First-principles data

Within GFN1-xTB (tight binding), ordered CuBr0.75Cl0.25 (P-43m, #215) is found to have a longitudinal speed of sound in a polycrystal of 3.834 km/s, a transverse speed of sound in a polycrystal of 1.585 km/s and an elastic Debye temperature of 186.4 K.
Within PET-OMAD-S (machine-learned potential), intermetallic LaPb3 (Pm-3m, #221) (at p = 8 GPa) is found to have a longitudinal speed of sound in a polycrystal of 2.884 km/s, a transverse speed of sound in a polycrystal of 1.032 km/s and an elastic Debye temperature of 117.9 K.